First-principles data

Q: What does r2SCAN meta-GGA give for GaPdSc (P6₃/mmc, no. 194)?
A: The ε2 at 3 eV excluding the intraband (Drude) term is 11 and the ε2 at 5 eV excluding the intraband (Drude) term is 11.

Task: estimate the r2SCAN+SOC result for CoZr₃ (Cmcm, no. 63) (+0.75% shear deformation between [010] and [001]).
Answer: density of states N(E) averaged over approximately EF ± 0.2 eV 1.169 states/eV per atom

Q: What does r2SCAN+rVV10 give for Bi₂SSe₂ (R-3m, no. 166)?
A: The specific heat capacity at constant volume cV (T = 298 K) is 0.199 kJ/(kg K).

Q: What does r2SCAN+U give for a (131)-oriented La₄LiNiO₈ surface (Cmmm, no. 65) (outermost layer a half layer of O, subsurface 2 La)?
A: The surface energy σ is 1.10 J/m².